crystal, space group, theory, conventional cell volume [Å³], number of formula units Z
Cu₂HfZr₂S₈, C2/m, DFT-LDA, 491.1, 2